{"formula": "(Ta2O5)0.408(SiO2)0.352(HfO2)0.239 glass", "xc": "r2SCAN+rVV10", "remark": "a learned potential made the glass; this method failed its lab check; its conductivities tend to be low", "100 K thermal conductivity by the Allen-Feldman (AF) method [W m-1 K-1]": 0.322, "150 K thermal conductivity by the Allen-Feldman (AF) method [W m-1 K-1]": 0.423, "200 K thermal conductivity by the Allen-Feldman (AF) method [W m-1 K-1]": 0.496, "250 K thermal conductivity by the Allen-Feldman (AF) method [W m-1 K-1]": 0.552, "400 K thermal conductivity by the Allen-Feldman (AF) method [W m-1 K-1]": 0.652, "500 K thermal conductivity by the Allen-Feldman (AF) method [W m-1 K-1]": 0.688}
{"formula": "amorphous Al60Si40 oxide", "xc": "r2SCAN+rVV10", "remark": "a learned potential made the glass; this method failed its lab check; its conductivities tend to be low", "600 K thermal conductivity by the Allen-Feldman (AF) method [W m-1 K-1]": 1.35}
{"formula": "amorphous Hf48Y25La18Al9 oxide", "xc": "r2SCAN+rVV10", "remark": "a learned potential made the glass; this method failed its lab check; its conductivities tend to be low", "100 K thermal conductivity by the Allen-Feldman (AF) method [W m-1 K-1]": 0.405, "150 K thermal conductivity by the Allen-Feldman (AF) method [W m-1 K-1]": 0.556, "200 K thermal conductivity by the Allen-Feldman (AF) method [W m-1 K-1]": 0.667, "250 K thermal conductivity by the Allen-Feldman (AF) method [W m-1 K-1]": 0.744, "400 K thermal conductivity by the Allen-Feldman (AF) method [W m-1 K-1]": 0.864, "500 K thermal conductivity by the Allen-Feldman (AF) method [W m-1 K-1]": 0.900}
{"formula": "(ZnO)0.56(SiO2)0.3(SnO2)0.14 glass", "xc": "r2SCAN+rVV10", "remark": "a learned potential made the glass; this method failed its lab check; its conductivities tend to be low", "100 K thermal conductivity by the Allen-Feldman (AF) method [W m-1 K-1]": 0.412, "150 K thermal conductivity by the Allen-Feldman (AF) method [W m-1 K-1]": 0.529, "200 K thermal conductivity by the Allen-Feldman (AF) method [W m-1 K-1]": 0.604, "250 K thermal conductivity by the Allen-Feldman (AF) method [W m-1 K-1]": 0.655, "400 K thermal conductivity by the Allen-Feldman (AF) method [W m-1 K-1]": 0.738, "500 K thermal conductivity by the Allen-Feldman (AF) method [W m-1 K-1]": 0.765}